Simulation summary

formula	symmetry	theory	remark	result
CsCd4P3	P4/mmm	HSEsol	-	cell volume 202.7 Å³; number of atoms in the cell 8
Ca3Au2	P-3m1	DFT (PBEsol)	-	cell volume V 135.2 Å³; number of formula units Z 1
BSi2Sb	#122	SevenNet-0 (machine-learned potential)	-	cell volume V 306.9 Å³; number of atoms in the cell 16
Ca(NH3)(H5BN)2	P21/c	r²SCAN+rVV10	-	unit cell volume 620.9 Å³; number of formula units Z 4
Na2AlThHO4	#140	DFT (PBEsol)	-	unit cell volume (36 atoms) 418.0 Å³
Ca3Ga2P4	#15	DFT (r2SCAN)	-	unit cell volume 802.1 Å³; number of atoms in the cell 36
K2LaReN4	#82	PET-OMat-S (machine-learned potential)	doubtful: it relaxed to a cell whose proportions differ from the given one's by over 8%	volume of the conventional unit cell (16 atoms) 339.1 Å³
carbon	#227	DFT (r2SCAN)	-	unit cell volume 45.24 Å³; number of atoms in the cell 8